| Crystal | Method | Remark | Result |
|---|---|---|---|
| Im-3m Mo(110) on Pnma CaZrO3(100) | r2SCAN+rVV10 | this method failed a lab check: work of separation | work of separation 2.07 J/m^2 |
| cubic PbSe(100) on a monoclinic As₂Te₃(201) substrate, lattice match 2 | r2SCAN+rVV10 | - | work of separation 0.303 J/m^2; shortest interatomic distance across the interface 3.27 Å; interface dipole potential step ΔV 0.000603 eV |
| fcc Co(111) on an orthorhombic SrZnO₂(001) substrate | r2SCAN+rVV10 | this method failed a lab check: work of separation | work of separation 1.70 J/m^2 |
| monoclinic Nb₂Se₃(101̄) on a sillenite Bi₁₂GeO₂₀(100) substrate | r2SCAN+rVV10 | this method failed a lab check: work of separation | work of separation 0.616 J/m^2 |
| P-3m1 HfTe2(0001) on I4/mmm Sr2TiO4(110) | r2SCAN+rVV10 | this method failed a lab check: work of separation | work of separation 0.35 J/m^2 |
| hexagonal Ti₂AlC(0001) on a cubic SrN₂O₆(111) substrate | r2SCAN+rVV10 | this method failed a lab check: work of separation | work of separation 8.07 J/m^2 |
| P4/mmm TiAl(101) on P-62m Pd2Si(11-21) | r2SCAN+rVV10 | - | work of separation 3.61 J/m^2; shortest interatomic distance across the interface 2.47 Å; contact potential difference -0.62 eV |
| W(110) in contact with TiSi₂(001) (C49 structure) | r2SCAN+rVV10 | this method failed its lab check | work of separation 4.28 J/m^2; work of adhesion (lesser of the work of separation and twice the metal surface energy) 4.28 J/m^2; contact angle 85 ° |
| tetragonal FePt(101) on a MAX-phase Ti₂GaN(0001) substrate | r2SCAN+rVV10 | - | work of separation 5.14 J/m^2; shortest interatomic distance across the interface 2.50 Å; contact potential difference -0.0695 eV |
| cubic PbTe(100) on a rock-salt LiF(100) substrate | r2SCAN+rVV10 | - | work of separation 0.269 J/m^2; shortest interatomic distance across the interface 3.32 Å; interface dipole potential step ΔV 0.349 eV |
| rhombohedral NaInSe₂(101̄4) on a zinc-blende ZnTe(110) substrate | r2SCAN+rVV10 | - | work of separation 0.376 J/m^2; shortest interatomic distance across the interface 2.52 Å; interface dipole potential step ΔV -0.976 eV |
| Cu(111) in contact with In₂O₃(0001) (corundum structure) | r2SCAN+rVV10 | this method failed a lab check: a work of adhesion's change between two substrates | work of separation 1.34 J/m^2; work of adhesion (lesser of the work of separation and twice the metal surface energy) 1.34 J/m^2; contact angle 106 ° |
| trigonal BaZnO₂(101̄0) on an orthorhombic KAs(010) substrate | r2SCAN+rVV10 | - | work of separation 0.710 J/m^2; shortest interatomic distance across the interface 2.35 Å; interface dipole potential step ΔV 0.609 eV |
| trigonal Pr₂O₃(0001) on a tetragonal TeO₂(110) substrate | r2SCAN+rVV10 | - | work of separation 0.590 J/m^2; shortest interatomic distance across the interface 2.26 Å; interface dipole potential step ΔV 0.176 eV |
| cubic Ge(111) on a chalcopyrite CaGeN₂(110) substrate, lattice match 2 | r2SCAN+rVV10 | - | work of separation 1.66 J/m^2; shortest interatomic distance across the interface 1.88 Å; interface dipole potential step ΔV 1.81 eV |
| Pna21 MgSiN2(010) on I41/a CaMoO4(001) | r2SCAN+rVV10 | - | work of separation 2.21 J/m^2; shortest interatomic distance across the interface 1.68 Å; interface dipole potential step ΔV -0.63 eV |
| cubic RuAl(110) on a cubic CdS(110) substrate | r2SCAN+rVV10 | this method failed a lab check: work of separation | work of separation 1.82 J/m^2 |
| tetragonal ZrO₂(001) on a tetragonal Sr₂TiO₄(001) substrate | r2SCAN+rVV10 | - | work of separation 0.93 J/m^2; shortest interatomic distance across the interface 1.92 Å; interface dipole potential step ΔV 2.58 eV |
| I-42d CuInSe2(110) on Pmc21 ScAlN2(110) [wurtzite (10-10)] | r2SCAN+rVV10 | - | work of separation 1.20 J/m^2; shortest interatomic distance across the interface 1.86 Å; interface dipole potential step ΔV 1.36 eV |
| cubic RbHgF₃(100) on a vacancy-ordered double perovskite Cs₂ZrCl₆(100) substrate | r2SCAN+rVV10 | - | work of separation 0.42 J/m^2; shortest interatomic distance across the interface 2.49 Å; interface dipole potential step ΔV 0.87 eV |
| perovskite GdGaO₃(001) on a cubic PoO₂(110) substrate | r2SCAN+rVV10 | - | work of separation 1.40 J/m^2; shortest interatomic distance across the interface 2.28 Å; interface dipole potential step ΔV 1.43 eV |
| Fm-3m NaF(100) on P42/mnm MgH2(100) | r2SCAN+rVV10 | - | work of separation 0.239 J/m^2; shortest interatomic distance across the interface 2.04 Å; interface dipole potential step ΔV -1.81 eV |
| bilayer TaOsTe4 | r2SCAN+rVV10 | this method failed a lab check: work of separation | work of separation 0.361 J/m^2 |
| tetragonal InGaP₂(100) [zincblende (110)] on a cubic GaP(110) substrate | r2SCAN+rVV10 | - | work of separation 2.02 J/m^2; shortest interatomic distance across the interface 2.33 Å; interface dipole potential step ΔV 0.123 eV |
| hexagonal NbAu₂(101̄1) on an orthorhombic ZnGeN₂(120) substrate | r2SCAN+rVV10 | this method failed a lab check: work of separation | work of separation 2.44 J/m^2 |
| monoclinic Nb₂Se(001) on a trigonal ZrS₂(0001) substrate | r2SCAN+rVV10 | this method failed a lab check: work of separation | work of separation 0.791 J/m^2 |
| Pnma SnS(100) on F-43m AlAs(110) | r2SCAN+rVV10 | - | work of separation 0.474 J/m^2; shortest interatomic distance across the interface 2.28 Å; interface dipole potential step ΔV -1.04 eV |
| Pmmn Cu3Al(001) on P63/mmc La(0001) | r2SCAN+rVV10 | - | work of separation 2.67 J/m^2; shortest interatomic distance across the interface 2.72 Å; contact potential difference 1.40 eV |
| fcc Pt(100) on an orthorhombic Sr₃Sn₂O₇(100) substrate | r2SCAN+rVV10 | this method failed a lab check: work of separation | work of separation 1.30 J/m^2 |
| ferroelectric orthorhombic HfO₂(210) on a rhombohedral NaNO₃(101̄1) substrate | r2SCAN+rVV10 | - | work of separation 1.09 J/m^2; shortest interatomic distance across the interface 2.20 Å; interface dipole potential step ΔV 0.84 eV |
| R-3m Ba3V2O8(0001) on P63/mmc MoSe2(0001) | r2SCAN+rVV10 | - | work of separation 0.331 J/m^2; shortest interatomic distance across the interface 3.58 Å; interface dipole potential step ΔV -0.517 eV |
| wurtz-stannite Cu₂MgSiS₄(010) on an orthorhombic MgTe₂O₅(010) substrate | r2SCAN+rVV10 | - | work of separation 0.569 J/m^2; shortest interatomic distance across the interface 2.03 Å; interface dipole potential step ΔV 0.497 eV |